Calculated properties

DFT-r2SCAN predicts that a neutral missing Cu atom (V_{Cu}) (7-fold site) in Cu3Ge2Sr (P63/mmc, no. 194) (36-atom supercell) has a mean radial shift ⟨Δr⟩ of the defect's first neighbours (negative if inward) of -0.129 angstrom and a maximum host-atom displacement Δr_max of 0.293 angstrom. DFT-r2SCAN predicts that a neutral missing I atom (V_{I}) (4-fold site) in I3Li2Tl (P-4m2, no. 115) (48-atom supercell) has a mean radial shift ⟨Δr⟩ of the defect's first neighbours (negative if inward) of 0.679 angstrom and a maximum host-atom displacement Δr_max of 0.680 angstrom. DFT-r2SCAN gives a neutral Pt antisite on the Rh site (Pt_{Rh}) in PtRh2Y5 (Fmmm, no. 69) (32-atom supercell) a mean radial shift ⟨Δr⟩ of the defect's first neighbours (negative if inward) of 0.022 angstrom and a maximum host-atom displacement Δr_max of 0.041 angstrom. DFT-r2SCAN predicts that a neutral Ba vacancy in BaTiO3 (Amm2) (30-atom cell) has a mean radial shift ⟨Δr⟩ of the defect's first neighbours (negative if inward) of 0.037 angstrom and a maximum host-atom displacement Δr_max of 0.098 angstrom. DFT-r2SCAN predicts that a neutral missing Nb atom (V_{Nb}) (site 4 of 5) in ordered Nb3In0.25Al0.75 (Pmmm, no. 47) (32-atom supercell) has a mean radial shift ⟨Δr⟩ of the defect's first neighbours (negative if inward) of -0.020 angstrom and a maximum host-atom displacement Δr_max of 0.145 angstrom. DFT-r2SCAN predicts that a neutral missing Mg atom (Va_{Mg}) in HfMgO6V2 (R3, no. 146) (40-atom supercell) has a mean radial shift ⟨Δr⟩ of the defect's first neighbours (negative if inward) of 0.151 angstrom and a maximum host-atom displacement Δr_max of 0.233 angstrom. DFT-r2SCAN gives a neutral Ag antisite on the Pd site (Ag_{Pd}) (site 4 of 4) in Ag2Pd9Pt (P4/mmm, no. 123) (24-atom supercell) (remark: doubtful: the cell, or its vacuum, may be too small for this result) a mean radial shift ⟨Δr⟩ of the defect's first neighbours (negative if inward) of 0.011 angstrom. DFT-r2SCAN predicts that a neutral H vacancy in H6Cu3ZnO6Cl2 (P-3m1) (36-atom cell) has a mean radial shift ⟨Δr⟩ of the defect's first neighbours (negative if inward) of 0.130 angstrom and a maximum host-atom displacement Δr_max of 0.177 angstrom. DFT-HSE06 predicts that a neutral Pt antisite on the Br site (Pt_{Br}) in Br2Cl2Cs2Pt (Pmm2, no. 25) (28-atom supercell) has a mean radial shift ⟨Δr⟩ of the defect's first neighbours (negative if inward) of -0.058 angstrom and a maximum host-atom displacement Δr_max of 0.081 angstrom. DFT-r2SCAN gives a neutral Te antisite on the Se site (Te_{Se}) (site 2 of 3) in ordered Y2Se2.5Te0.5 (C2/m, no. 12) (30-atom supercell) a mean radial shift ⟨Δr⟩ of the defect's first neighbours (negative if inward) of 0.066 angstrom and a maximum host-atom displacement Δr_max of 0.083 angstrom. DFT-r2SCAN predicts that a neutral missing Se atom (V_{Se}) (next to 2 Mg and 4 Pb) in MgPbSe2 (P-1, no. 2) (32-atom supercell) has a mean radial shift ⟨Δr⟩ of the defect's first neighbours (negative if inward) of -0.129 angstrom and a maximum host-atom displacement Δr_max of 0.428 angstrom. DFT-r2SCAN gives a neutral Ga vacancy (site 2 of 6) in Ga6Al2NP7 (Pm) (32-atom cell) a mean radial shift ⟨Δr⟩ of the defect's first neighbours (negative if inward) of -0.144 angstrom and a maximum host-atom displacement Δr_max of 0.171 angstrom. DFT-r2SCAN predicts that a neutral Sn antisite on the Pd site (Sn_{Pd}) in CuPdSn4 (Fmmm, no. 69) (24-atom supercell) has a mean radial shift ⟨Δr⟩ of the defect's first neighbours (negative if inward) of 0.152 angstrom and a maximum host-atom displacement Δr_max of 0.222 angstrom. DFT-PBEsol gives a neutral missing N atom (V_{N}) in AsN2U2 (P-3m1, no. 164) (30-atom supercell) a mean radial shift ⟨Δr⟩ of the defect's first neighbours (negative if inward) of 0.088 angstrom and a maximum host-atom displacement Δr_max of 0.126 angstrom. DFT-r2SCAN predicts that a neutral Zn vacancy (5-fold site) in La3ScZn4 (P4/mmm) (32-atom cell) has a mean radial shift ⟨Δr⟩ of the defect's first neighbours (negative if inward) of 0.002 angstrom and a maximum host-atom displacement Δr_max of 0.272 angstrom. DFT-r2SCAN predicts that a neutral missing Ru atom (V_{Ru}) in Ga4Pt3RuY2 (P-4m2, no. 115) (40-atom supercell) has a mean radial shift ⟨Δr⟩ of the defect's first neighbours (negative if inward) of -0.254 angstrom and a maximum host-atom displacement Δr_max of 0.274 angstrom. DFT-PBEsol predicts that a neutral Cd antisite on the Te site (Cd_{Te}) (next to 3 Cd and 1 Zn) in ordered Cd0.5Zn0.5Te (R3m, no. 160) (biaxial ε∥ = -3% in (0001) ({111} in cubic indices), 28 atoms/cell) has a mean radial shift ⟨Δr⟩ of the defect's first neighbours (negative if inward) of -0.196 angstrom and a maximum host-atom displacement Δr_max of 0.680 angstrom. DFT-r2SCAN predicts that a neutral W antisite on the Mo site (W_{Mo}) in ordered Ta3W0.5Mo0.5 (I4/mmm, no. 139) (32-atom supercell) has a mean radial shift ⟨Δr⟩ of the defect's first neighbours (negative if inward) of 0.005 angstrom and a maximum host-atom displacement Δr_max of 0.014 angstrom. DFT-r2SCAN predicts that a neutral missing C atom (V_{C}) (site 2 of 3) in ordered Zr0.4Ti0.6C (R-3m, no. 166) (40-atom supercell) has a mean radial shift ⟨Δr⟩ of the defect's first neighbours (negative if inward) of 0.084 angstrom and a maximum host-atom displacement Δr_max of 0.107 angstrom.